First-principles data

[r2SCAN+rVV10] amorphous Si64B36 at 2.424 g/cm³ (remark: a learned potential made the glass; this method failed its lab check; its conductivities tend to be low): k_AF (T = 100 K) = 0.412 W m⁻¹ K⁻¹, k_AF (T = 150 K) = 0.563 W m⁻¹ K⁻¹, k_AF (T = 200 K) = 0.653 W m⁻¹ K⁻¹, k_AF (T = 250 K) = 0.708 W m⁻¹ K⁻¹, k_AF (T = 400 K) = 0.783 W m⁻¹ K⁻¹, k_AF (T = 500 K) = 0.803 W m⁻¹ K⁻¹
[r2SCAN+rVV10] Au3PdSr2Sb4 (P-4m2, #115): antimony 5p occupation number per atom = 3.8, antimony 5p band centre (filled states only, Fermi level at zero) = -3.54 eV
[r²SCAN] Zn9Ni2La3 (Immm, #71): EFG V_zz (Ni) = 3.25 ×10²¹ V/m², EFG asymmetry parameter η at the Ni site = 0.97, absolute value of the nuclear quadrupole coupling constant of nickel = 12.7 MHz, highest Ni NQR frequency = 7.31 MHz
[r2SCAN+rVV10 shifted to the HSE06 gap] BiCa3As (Pmmn, #59): calculated absorption onset energy minus bandgap = 0.43 eV, E_onset (direct absorption, α = 10/μm) = 1.99 eV, α_direct at λ = 589 nm = 16 per μm, theoretical maximum power conversion efficiency of a 0.5 μm thick solar cell from direct absorption = 20.5 %
[rVV10] HfVBr6 (P-31m): bulk elastic modulus = 17 GPa
[r2SCAN+U] CaNi2O3(O2) (Pmmn), at 300 K: ω at 50% κ_ph accumulation = 75 1/cm, ω at 90% κ_ph accumulation = 202 1/cm
[r2SCAN with HSE06 band edges] Ba8Al10O41B12 (P-1, #2), N dopant on an O site (N_O), 2i Wyckoff site with reduced coordinates (0.2, 0.85, 0.33) (remark: further charges may be stable): full width at half maximum of the emission band at 300 K for electron capture at charge 0 = 0.83 eV
[r²SCAN] In2Co (P-1, #2), (11-1) surface plane, top layer In, then Co: surface energy = 0.76 J/m^2
[LDA (VWN)] Nd2PSb (P4/mmm, #123), in the La2PSb lattice: magnetic moment = 1.53 μB per atom
[r²SCAN] Co4Mn3Ge6 (Cmm2, #35): heat of formation = -0.08 eV/atom
[r2SCAN + spin-orbit coupling] Be2CdBaCl8 (R-3, #148): electronic band gap at the r2SCAN+SOC level = 4.76 eV
[r²SCAN] AgRh7Fe8 (Pm-3m, #221): heat of formation = -0.13 eV/atom
[dielectric-dependent PBE0] a-Ba0.7Al0.3O1.15 deposited on 4H-SiC (remark: a learned potential made the glass): calculated forbidden gap width of the dielectric = 4.726 eV
[r2SCAN + spin-orbit coupling] TiCs2Se3 (C2/m, #12): valence-band spin-splitting energy = 0.00 meV, valence-band spin-splitting strength α_v = 0.00 eV Å, conduction-band spin splitting = 0.00 meV, k-linear conduction-band spin-splitting coefficient = 0.00 eV Å
[r²SCAN] Zn2Tb3Nd (P4/mmm, #123): volume = 26.3 Å3/atom
[r2SCAN+rVV10 with HSE06 band edges] P-3m1 HfS2(0001) on P63/mmc GaS(0001): band offset VBM(film) − VBM(substrate) = -0.664 eV, band offset CBM(film) − CBM(substrate) = -1.10 eV
[r²SCAN] Ca2Zn5Ga3 (Ibam): bulk elastic modulus = 66 GPa
[r²SCAN] YTiGe (P4/nmm), (100) surface, ending in YTiGe over YTiGe: surface energy = 1.63 J/m^2
[HSEsol] Hg2CuBS4 (I-4, #82): volume = 18.7 Å3/atom
[r2SCAN with HSE06 band edges] crystalline Hf3VN4 gate electrode on a-HfO2, interfacial oxygen 7 nm⁻² (remark: a learned potential made the glass; doubtful): Schottky barrier Φ_p = 3.332 eV
[r²SCAN] Rh2Mg3P2 (Pbcm, #57): density of states at the Fermi energy = 0.29 per eV per atom
[HSE] monoclinic ZrO2 (P21/c, #14), Ga–Ta complex (Ga_Zr–Ta_Zr): binding energy for Ga_Zr^{0} + Ta_Zr^{+} → (Ga_Zr–Ta_Zr)^{+} (positive if bound) = 0.13 eV, binding energy for Ga_Zr^{-} + Ta_Zr^{+} → (Ga_Zr–Ta_Zr)^{0} (positive if bound) = 0.36 eV, binding energy for Ga_Zr^{-} + Ta_Zr^{0} → (Ga_Zr–Ta_Zr)^{-} (positive if bound) = 0.12 eV
[r²SCAN] Ta4GaC2 (Cmcm): imaginary part of the interband dielectric function at 3 eV = 14, imaginary part of the interband dielectric function at 5 eV = 11
[r²SCAN] δ-WO3, T = 600 K: median free path ℓ of the phonons that carry heat = 5.9 nm, median phonon group velocity (heat-carrying modes) = 2.8 km/s, τ_median of heat-conducting phonons = 2.0 ps
[r²SCAN] MgSiP1.767As0.233 (I-42d, #122), substitutionally disordered alloy: mean Mg–P NN distance = 2.55 angstrom, mean Mg–As NN distance = 2.60 angstrom, mean Si–P NN distance = 2.26 angstrom, mean Si–As NN distance = 2.34 angstrom
[HSE] NiHoP (P63/mmc, #194) (remark: 4f levels left out): calculated energy gap = 0.00 eV
[r²SCAN] ScZrRuZn (P4mm): EFG V_zz (Sc) = -0.73 ×10²¹ V/m², EFG asymmetry parameter η at the Sc site = 0.00, absolute value of the nuclear quadrupole coupling constant of scandium = 3.88 MHz, highest Sc NQR frequency = 0.830 MHz, EFG V_zz (Zr) = 0.89 ×10²¹ V/m², EFG asymmetry parameter η at the Zr site = 0.00
[r²SCAN] Ga2Pd6As (P-62m, #189): imaginary part of the interband dielectric function at 3 eV = 10, imaginary part of the interband dielectric function at 5 eV = 6.8
[r²SCAN] Al8Fe4Tm (I4/mmm, #139): volume = 14.4 Å3/atom
[r²SCAN] PbRh6U (P4/mmm, #123): spectral reflectance R(λ) at 450 nm = 61 %, spectral reflectance R(λ) at 550 nm = 59 %, spectral reflectance R(λ) at 633 nm = 61 %, spectral reflectance R(λ) at 650 nm = 61 %
[r2SCAN+rVV10] C16H12MnN8 (C2/c): elastic stiffness C11 = 26.7 GPa, elastic stiffness C12 = 13.9 GPa, elastic stiffness C13 = 21.1 GPa, elastic stiffness C22 = 21.2 GPa, elastic stiffness C23 = 10.3 GPa, elastic stiffness C33 = 20.8 GPa
[r2SCAN+rVV10] film of tetragonal MoO2(100) on NiSi3P4(102) (remark: this method failed a lab check: work of separation): separation work = 1.14 J/m^2